DFT results

With DFT (r2SCAN), we obtain for Ag6SiO4(SO4) in I41/amd a volume of the conventional unit cell of 867.8 Å³, a number of atoms in the cell of 64 and a volume per atom of 13.56 Å³.